DFT results

| Formula | Symmetry | Functional | Remark | Result |
|---|---|---|---|---|
| InGa3Sb4 | P-43m | DFT (LDA) | - | cell volume (8 atoms) 231.9 Å³ |
| Pd8Sn2Bi | C2/m | DFT-HSE06 | - | volume of the unit cell (22 atoms) 371.9 Å³; volume per atom 16.91 Å³ |
| RbFeZnAs2 | I-4m2 | r2SCANh | - | volume of the conventional unit cell 240.4 Å³; number of atoms in the cell 10; volume per atom 24.04 Å³ |
| GaSb2 | Pa-3 | DFT (LDA) | - | volume of the unit cell (Z = 4) 299.4 Å³; volume per atom 24.95 Å³ |
| NaLi3H4 | Pm-3m | DFT (LDA) | - | unit cell volume 72.86 Å³; number of formula units Z 1; volume per atom 9.107 Å³ |
| MnFe2Pt2Ni | P4/mmm | DFT-PBEsol | not the ground state | unit cell volume (Z = 1) 77.24 Å³ |
| BiS2 | P2_1 | PET-OMat-S+D3(BJ) (machine-learned potential) | - | unit cell volume (Z = 4) 276.8 Å³ |
| MgRuGa | Cmcm | DFT-r2SCAN | - | volume of the conventional unit cell (12 atoms) 188.4 Å³; volume per atom 15.70 Å³ |
| YPdIn | P-62m | DFT (LDA) | - | unit cell volume 183.7 Å³; number of atoms in the cell 9; volume per atom 20.41 Å³ |
| Co2Ni2Pt3 | C2/m | DFT-r2SCAN | - | cell volume V 179.6 Å³; number of formula units Z 2; volume per atom 12.83 Å³ |
| KInSe2 | I-42d | MACE-MPA-0 (machine-learned potential) | - | cell volume 548.7 Å³; number of atoms in the cell 16; volume per atom 34.29 Å³ |
| CaF2 | Fm-3m | PBE+D3(BJ)+SOC | - | volume of the conventional unit cell 163.1 Å³; number of atoms in the cell 12 |